GFN1-xTB (tight binding) gives monoclinic InAl3As2P2 [C2, No. 5] a volume of the conventional unit cell of 360.0 Å³ and a number of atoms in the cell of 16. MACE-MPA-0 (machine-learned potential) gives cubic Zr-Fe compound ZrFe5 [F-43m, No. 216] a cell volume (Z = 4) of 324.6 Å³ and a volume per atom of 13.53 Å³. PET-MAD-S 1.6 (machine-learned potential) predicts that Ga2AlAsBi2 [P3m1] has a unit cell volume (Z = 1) of 174.4 Å³. LDA gives trigonal HfCrTaN3 (hafnium chromium tantalum nitride) [P3m1, No. 156] a unit cell volume (6 atoms) of 59.05 Å³.